Calculated properties

r2SCAN gives Cd<sub>4</sub>KP<sub>3</sub> (No. 166) a highest infrared-active longitudinal optical mode frequency of 295 cm⁻¹.

r2SCAN+U and HSE06 predicts that NaNiH3 (Pm-3m) has a highest infrared-active longitudinal optical mode frequency of 1526 cm⁻¹.

r2SCAN+U and HSE06 predicts that PtCoY<sub>2</sub>O<sub>6</sub> (No. 14) has a highest infrared-active longitudinal optical mode frequency of 680 cm⁻¹.

r2SCAN predicts that Zr<sub>2</sub>Y<sub>2</sub>O<sub>5</sub>Se<sub>2</sub> (No. 139) has a highest infrared-active longitudinal optical mode frequency of 940 cm⁻¹.

r2SCAN gives wurtzite-stannite Cu2ZnGeS4 (Pmn21) a highest infrared-active longitudinal optical mode frequency of 397 cm⁻¹.

r2SCAN and r2SCAN+rVV10 predicts that ordered Ga<sub>0.8</sub>Al<sub>0.2</sub>Sb (No. 160) has a highest infrared-active longitudinal optical mode frequency of 332 cm⁻¹.